First-principles data

Calculations on lithium strontium phosphate (LiSrPO4) (P61) (600 K) with r2SCAN yield a force from third-order IFCs as % of that from second-order IFCs at classical thermal displacements of 21, a percentage share of four-phonon interactions in the scattering of heat-conducting phonons of 20 and a coherences' conductivity κ_C as a percentage of total lattice thermal conductivity of 51.